Calculated properties

Calculations on Co2RhCl6 (space group Pnnm) with r2SCAN yield a total magnetic moment of 0.00 μB/formula unit.
With r2SCAN, we obtain for Au2RuMoO6 (space group #5) a total magnetic moment of 0.00 μB/formula unit.